First-principles data

delafossite PdCoO₂, ε_[11̄00] = +0.75%, uniaxial
functional: LDA
electronic density of states near the Fermi level (within about 0.2 eV): 0.169 states/eV per atom
mean magnitude of the group velocity on the Fermi surface: 5.104 10⁵ m/s

ScHgGaAl (space group #47)
functional: HISS
electronic density of states near the Fermi level (within about 0.2 eV): 0.248 states/eV per atom
mean magnitude of the group velocity on the Fermi surface: 10.12 10⁵ m/s
arithmetic mean of the Voigt and Reuss shear moduli: 54.16 GPa
isotropic Young's modulus in the Voigt–Reuss–Hill (VRH) scheme: 134.7 GPa
Hill-averaged Poisson ratio: 0.243
speed of sound (longitudinal, polycrystalline): 4.543 km/s

TiRhSi (space group #194)
functional: OFR2
electronic density of states near the Fermi level (within about 0.2 eV): 0.645 states/eV per atom

TaS (space group #8)
functional: r2SCAN
electronic density of states near the Fermi level (within about 0.2 eV): 0.175 states/eV per atom
mean magnitude of the group velocity on the Fermi surface: 2.795 10⁵ m/s

Co₃AgAl₄ (space group #156)
functional: rVV10
electronic density of states near the Fermi level (within about 0.2 eV): 0.835 states/eV per atom
spin polarisation in the vicinity of the Fermi level: -39.71 %
arithmetic mean of the Voigt and Reuss shear moduli: 37.39 GPa
isotropic Young's modulus in the Voigt–Reuss–Hill (VRH) scheme: 101.3 GPa
c11: 169.5 GPa
c12: 108.0 GPa

LaAlGa2 (space group P-3m1)
functional: LDA
electronic density of states near the Fermi level (within about 0.2 eV): 0.539 states/eV per atom

Ta₂CoAl₃ (space group #166)
functional: r2SCAN
electronic density of states near the Fermi level (within about 0.2 eV): 0.747 states/eV per atom

Sc₃HfSn₂C₂ (space group #156), (112̄0) facet, d_slab = 6.7 Å
functional: PBEsol
electronic density of states near the Fermi level (within about 0.2 eV): 0.502 states/eV per atom

LaInH6 (space group R-3m), on the lattice of LaRhH6
functional: WC
electronic density of states near the Fermi level (within about 0.2 eV): 0.109 states/eV per atom

RhAl₃ (space group #223)
functional: HSE06
electronic density of states near the Fermi level (within about 0.2 eV): 0.117 states/eV per atom

VMo₄Si₃, (101) slab, film thickness ~11 Å, plane indexed on the ordered lattice, W replacing the outermost Mo atoms
functional: HSE06
electronic density of states near the Fermi level (within about 0.2 eV): 0.559 states/eV per atom

Y₄PdCu₂Zn (space group #166)
functional: r2SCAN+rVV10
electronic density of states near the Fermi level (within about 0.2 eV): 0.548 states/eV per atom

W2IrPt (space group Pmmm)
functional: TM
electronic density of states near the Fermi level (within about 0.2 eV): 0.559 states/eV per atom
mean magnitude of the group velocity on the Fermi surface: 4.780 10⁵ m/s

Ti₂TaNbRu₄ (space group #123)
functional: optPBE-vdW
electronic density of states near the Fermi level (within about 0.2 eV): 1.084 states/eV per atom

Pt2CoAl2 (space group I4/mmm), on the lattice of Ru2CoAl2
functional: HSE06
electronic density of states near the Fermi level (within about 0.2 eV): 0.268 states/eV per atom
spin polarisation in the vicinity of the Fermi level: -7.66 %
maximum site-projected spin moment: 2.422 μ_B

TiMoInC (space group #186)
functional: LDA
electronic density of states near the Fermi level (within about 0.2 eV): 0.423 states/eV per atom

rhombohedral LaCuO₃, ε_[112̄0] = +2%, uniaxial
functional: r2SCAN
electronic density of states near the Fermi level (within about 0.2 eV): 0.250 states/eV per atom
total energy per atom referenced to zero strain: 2.067 meV atom⁻¹
uniaxial stress σ (positive in tension): 3.223 GPa

CrP₂Se₆ (space group #146), -1.5% biaxial strain parallel to (0001)
functional: r2SCAN+rVV10
electronic density of states near the Fermi level (within about 0.2 eV): 0.469 states/eV per atom
spin polarisation in the vicinity of the Fermi level: 81.78 %
maximum site-projected spin moment: 2.948 μ_B
total energy per atom referenced to zero strain: 3.294 meV atom⁻¹
mean in-plane stress σ_∥ (positive = tensile): -1.480 GPa

Ag₄Al₅ (space group #2), (100) facet, d_slab = 8.1 Å
functional: HSE12
remark: doubtful
electronic density of states near the Fermi level (within about 0.2 eV): 0.301 states/eV per atom

YScAl4 (space group F-43m)
functional: LDA
electronic density of states near the Fermi level (within about 0.2 eV): 0.633 states/eV per atom

Mn₄SSe₃ (space group #8), constrained to the Zn₄SSe₃ lattice
functional: r2SCAN+rVV10
electronic density of states near the Fermi level (within about 0.2 eV): 0.191 states/eV per atom
spin polarisation in the vicinity of the Fermi level: -56.31 %
maximum site-projected spin moment: 4.421 μ_B

Rh₂Co₇Ni (space group #156), at 20 GPa
functional: r2SCAN
electronic density of states near the Fermi level (within about 0.2 eV): 0.711 states/eV per atom
spin polarisation in the vicinity of the Fermi level: -54.44 %
maximum site-projected spin moment: 1.853 μ_B

face-centered cubic Pt, (110) facet, d_slab = 9.7 Å
functional: PBEsol
electronic density of states near the Fermi level (within about 0.2 eV): 1.867 states/eV per atom

HfZrAg₈ (space group #12), ε_[100] = +1.2%, uniaxial
functional: HSE06
electronic density of states near the Fermi level (within about 0.2 eV): 0.380 states/eV per atom
total energy per atom referenced to zero strain: 1.028 meV atom⁻¹
uniaxial stress σ (positive in tension): 1.083 GPa